Simulation summary

Calculations on trigonal NiZrSiH (space group #156) with r2SCAN meta-GGA yield a density of 6.25 g/cm³, an energy above competing phases of 36 meV/atom, a cohesive energy of 5.07 eV/atom and a states at Fermi level of 0.34 per eV per atom.
Calculations on NaCl-type tin monoarsenide (3 GPa) with DFT (PBEsol) (remark: without LO-TO splitting) yield a highest zone-center phonon frequency of 114 cm-1.
Calculations on NdRh2In7 (space group I4/mmm) with r2SCAN meta-GGA yield a density of 8.36 g/cm³, an energy above competing phases of 35 meV/atom and a states at Fermi level of 0.48 per eV per atom.
With r2SCAN with independent particles and HSE06's gap, at long wavelengths, we obtain for orthorhombic HgBa2As2 (space group #59) (gap: HSE06, wavelength: 1310, thickness: 500) a long-wave refractive index by independent particles of 3.34 and a long-wave birefringence by independent particles of 0.907.
When KMgF3 (Pm-3m) is measured, the density is 3.2 g/cm³. With DFT (PBE), we obtain for cubic perovskite KMgF3 (space group Pm-3m) a density of 3.00 g/cm³, an energy above competing phases of -22 meV/atom and a cohesive energy of 4.44 eV/atom.
With PET-OMAD-S (machine-learned potential), we obtain for hexagonal SrGa2 (strontium digallide) (space group #191) a bulk modulus of 40 GPa.
With GFN1-xTB (tight binding), we obtain for c-boron monoarsenide (3 GPa) a hole mass (harmonic mean over directions) of 0.203 m_e.
With PBE+D3(BJ), we obtain for rock-salt BaTe (space group Fm-3m) (+1.5% uniaxial strain along [110], other dimensions held) (remark: doubtful) a mean electron effective mass of 0.38 m_e.